Computed values

At the r2SCAN+rVV10 level, orthorhombic K3Na2SnBi3 (#73) shows a formation energy per atom of -0.49 eV atom⁻¹.
According to hybrid DFT (HSE06), MgRuIn (Amm2) has a formation energy per atom of -0.14 eV atom⁻¹.
According to DFT (r2SCAN), CaYCuGa (F-43m) has a formation energy per atom of -0.35 eV atom⁻¹.
According to DFT (r2SCAN), monoclinic LaPdSi (#14) has a formation energy per atom of -0.99 eV atom⁻¹.
According to hybrid DFT (HSE06), MgScCu4 (F-43m) has a formation energy per atom of -0.21 eV atom⁻¹.
According to optB88-vdW, orthorhombic ordered Zn0.5Cd0.5Te (#26) (remark: doubtful: it includes the strain energy of another functional's geometry) has a formation energy per atom of -0.42 eV atom⁻¹.
At the r2SCAN+D3(BJ) level, orthorhombic Na2UO4 (#65) shows a formation energy per atom of -2.77 eV atom⁻¹. As measured, Na2UO4 (α, Pbam) has a formation enthalpy of -1897.7 kJ/mol (298 K, recommended average of five determinations, solution calorimetry).
According to DFT (PBEsol), tetragonal La2Ir3RhGe4 (#115) has a formation energy per atom of -0.85 eV atom⁻¹.
According to DFT (LDA), V4N (Pm-3m) has a formation energy per atom of -0.61 eV atom⁻¹.
According to DFT (r2SCAN), trigonal ordered Mg0.2Hg0.8S (#156) (P3m1 ordering, 20% unlike pairs) (remark: doubtful: two programs disagree under PBEsol) has a formation energy per atom of -0.48 eV atom⁻¹.
According to hybrid DFT (HSE06), GdAg2 (I4/mmm) has a formation energy per atom of -0.26 eV atom⁻¹.
At the DFT (r2SCAN) level, GdAuOS (P2221) shows a formation energy per atom of -2.10 eV atom⁻¹.